We ran DFT (r2SCAN) on cementite-type Pd₃Si and found that its compression modulus is 175 GPa.